At the vdW-DF-cx level, tetragonal Sc₅HfAu₄ (space group No. 123) (remark: doubtful: it includes the strain energy of another functional's geometry) shows a formation energy of -0.7 eV/atom.
According to r2SCAN+U, a chemically disordered alloy of NiₓZn₁₋ₓTiO₃ (x = 0.125) (space group No. 148) has a volume of 10 Å³/atom.